Simulation summary

1. LiTaFe2Si2 (space group P-3m1): r2SCAN meta-GGA total spin moment 0.00 μB/formula unit
2. V4Fe5Zn (space group P4/mmm): r2SCAN meta-GGA total spin moment 0.00 μB/formula unit
3. Li4Sn (space group R-3m): r2SCAN meta-GGA total spin moment 0.00 μB/formula unit
4. LuIrH6 (space group R-3m): GGA-PBE total spin moment 0.00 μB/formula unit
5. Hf2TaTiO8 (space group C222): optPBE-vdW (remark: another spin order may be lower) total spin moment 0.99 μB/formula unit
6. Hf2VMn3 (space group R-3m): r2SCAN meta-GGA total spin moment 3.76 μB/formula unit
7. K2AgBr4 (space group P4/mmm): r2SCAN+rVV10 total spin moment 0.00 μB/formula unit
8. Pb2(CO3)Br2 (space group P4/mbm): r2SCAN+rVV10 total spin moment 0.00 μB/formula unit
9. Mg4ZrTaFe2Rh8 (space group I4/mmm): MS-B86bl (remark: another spin order may be lower) total spin moment 9.03 μB/formula unit
10. collinsite (Ca2Mg(PO4)2·2H2O): HSE06 hybrid DFT total spin moment 0.00 μB/formula unit
11. NaAl5Ti2O12 (space group Pba2): HSE06 hybrid DFT total spin moment 0.00 μB/formula unit
12. K4Cr3Cl10 (space group I4/mmm): r2SCAN+U+rVV10 total spin moment 12.00 μB/formula unit
13. La2NdCuAl2O9 (space group Imma): r2SCAN meta-GGA (remark: 4f moments left out) total spin moment 0.00 μB/formula unit
14. PaHSeI (space group R3m): r2SCAN+rVV10 total spin moment 1.0 μB/formula unit
15. barium monoferrite (BaFe2S4): r2SCAN meta-GGA total spin moment 0.00 μB/formula unit
16. NiAs-type NiBi (space group P63/mmc): r2SCAN meta-GGA total spin moment 0.00 μB/formula unit
17. La5Si3N (space group I4/mcm): r2SCAN meta-GGA total spin moment 1.75 μB/formula unit
18. U3N5 (space group R-3m): r2SCAN meta-GGA total spin moment 3.00 μB/formula unit
19. YScTe2SeS (space group P1): r2SCAN meta-GGA total spin moment 0.00 μB/formula unit
20. MnFePtNi5 (space group Amm2): HSE06 hybrid DFT (remark: another spin order may be lower) total spin moment 11.58 μB/formula unit
21. Fe3Co (space group R-3m): GGA-PBE (remark: doubtful) total spin moment 5.50 μB/formula unit
22. Sc2Sn3 (space group P-1): r2SCAN meta-GGA total spin moment 0.00 μB/formula unit
23. rhombohedral perovskite LaCrO3: r2SCAN meta-GGA (remark: not the ground state) total spin moment 3.0 μB/formula unit
24. W9Si18N36F (space group P-6m2): r2SCAN meta-GGA total spin moment 0.00 μB/formula unit